Computed values

Q: What does r2SCAN+D3(BJ) give for Nb₅CN₄ (space group R-3m)?
A: The unit cell volume (hexagonal axes) is 322.4 Å³, the number of atoms in the cell is 30 and the volume per atom is 10.75 Å³.

Q: What does PBE give for ScAlZnO₄ (space group R3m)?
A: The cell volume V (hexagonal axes, Z = 3) is 233.9 Å³.

Q: What does r2SCAN give for TbNiGe (space group Pnma)?
A: The volume of the unit cell (Z = 4) is 212.3 Å³.

Q: What does HSE06 give for Ba₂MnSi₂O₇Cl (space group P4bm)?
A: The volume of the unit cell is 393.1 Å³ and the number of formula units Z is 2.

Task: estimate the r2SCAN result for Cu₃CrTe₄ (space group P-43m).
Answer: unit-cell volume (Z = 1) 204.5 Å³ and volume per atom 25.56 Å³

Q: What does PBEsol give for hcp Mo?
A: The conventional cell volume (2 atoms) is 31.19 Å³ and the volume per atom is 15.59 Å³.

Q: What does PBEsol give for TaMoRu3Rh3 (space group P-6m2)?
A: The unit-cell volume (8 atoms) is 112.0 Å³ and the volume per atom is 14.01 Å³.

Task: estimate the LDA result for WC-type TaC (space group P-6m2).
Answer: volume of the conventional unit cell (Z = 1) 22.16 Å³

Task: estimate the r2SCAN+SOC result for MgSc₂Ag (space group Fm-3m).
Answer: unit cell volume 340.5 Å³ and number of atoms in the cell 16

Q: What does HSE06 give for PbMg₂F₆ (space group C2/m)?
A: The conventional cell volume is 262.8 Å³ and the number of formula units Z is 2.

Q: What does PET-OMat-S (machine-learned potential) give for GaB2N2Sb (space group P3m1)?
A: The conventional cell volume is 71.83 Å³ and the number of atoms in the cell is 6.

Q: What does GFN1-xTB (tight binding) give for TiC (space group P3m1)?
A: The volume of the unit cell is 66.87 Å³ and the number of formula units Z is 3.